Calculated properties

WC predicts that antiperovskite Li3OI has a unit cell volume (5 atoms) of 70.92 Å³ and a volume per atom of 14.18 Å³.
DFT (r2SCAN) gives rhombohedral Al2LiNa5F12 in R3 a unit cell volume (hexagonal axes) of 673.2 Å³, a number of formula units Z of 3 and a volume per atom of 11.22 Å³.
rev-vdW-DF2 gives Sn(NH3)ICl in P-1 a unit cell volume of 267.3 Å³ and a number of atoms in the cell of 14.
hybrid DFT (HSE06) predicts that cubic WPbBa2O6 in Fm-3m has a unit cell volume (40 atoms) of 652.8 Å³.
DFT (r2SCAN) predicts that rhombohedral Ag3K2RbSb2 in R-3m has a unit cell volume (hexagonal axes) of 763.0 Å³ and a number of formula units Z of 3.
DFT (PBEsol) gives monoclinic InCdAgS3 in Cm a unit cell volume (Z = 2) of 290.5 Å³ and a volume per atom of 24.21 Å³.
DFT (PBEsol) predicts that hexagonal TaN in P6_3/mmc has a unit cell volume (4 atoms) of 42.47 Å³.
DFT (r2SCAN) predicts that B1 ZnO has a unit cell volume of 78.31 Å³ and a number of formula units Z of 4.
DFT (r2SCAN) gives tetragonal Pt8Ni8B in I4/mmm a unit cell volume of 434.2 Å³ and a number of formula units Z of 2.
DFT (r2SCAN) gives L12 Zn3Ti in Pm-3m a unit cell volume of 58.51 Å³ and a number of formula units Z of 1.
DFT (PBEsol) gives tetragonal Zn2CuMg in I-4m2 a unit cell volume (Z = 2) of 113.9 Å³.
r2SCAN+U predicts that LiNiAlO4 in P4122 has a unit cell volume (Z = 4) of 250.9 Å³.
DFT (r2SCAN) predicts that tetragonal SnPt2Ni2Si in P4mm has a unit cell volume (6 atoms) of 86.10 Å³.
PET-OMAD-S (machine-learned potential) predicts that rhombohedral Ti2TaB6 in R-3m has a unit cell volume (hexagonal axes, Z = 3) of 231.6 Å³.
r2SCAN+rVV10 predicts that tetragonal InCd2CuSe4 in I-42m has a unit cell volume of 419.7 Å³ and a number of formula units Z of 2.
LAK gives tetragonal RhW in P4/mmm a unit cell volume of 30.09 Å³ and a number of atoms in the cell of 2.
DFT (r2SCAN) predicts that tetragonal Re2TaTi in P4/mmm has a unit cell volume (4 atoms) of 62.44 Å³.
PET-OMat-S (machine-learned potential) gives orthorhombic PdLa3 in Cmcm a unit cell volume of 506.4 Å³, a number of formula units Z of 4 and a volume per atom of 31.65 Å³.
DFT (r2SCAN) predicts that orthorhombic RbOH in Ima2 has a unit cell volume (24 atoms) of 357.8 Å³.
DFT (PBEsol) gives MnTe in Cmcm (remark: doubtful) a unit cell volume (8 atoms) of 173.8 Å³.
DFT (r2SCAN) gives triclinic In4SiGe3O14 in P1 (remark: doubtful: the cell isn't fully relaxed) a unit cell volume of 277.1 Å³, a number of formula units Z of 1 and a volume per atom of 12.60 Å³.
DFT (r2SCAN) predicts that Mn3Co in P-1 has a unit cell volume of 155.5 Å³ and a number of atoms in the cell of 12.
DFT (r2SCAN) predicts that monoclinic SnCo2Y2GeC in Cm has a unit cell volume of 242.6 Å³ and a number of atoms in the cell of 14.
DFT (PBE) predicts that fcc Cu has a unit cell volume (4 atoms) of 47.45 Å³.